First-principles data

| Formula | Symmetry | Theory | Magnetic moment [Bohr magnetons per atom] |
|---|---|---|---|
| Co2Ni | I4/mmm | r2SCAN | 1.48 |
| HgZn2Se3 | Imm2 | r2SCAN | 0.00 |
| Y6TeO12 | R-3 | r2SCAN | 0.00 |
| Sc2CoNiIn4 | Amm2 | r2SCAN | 0.00 |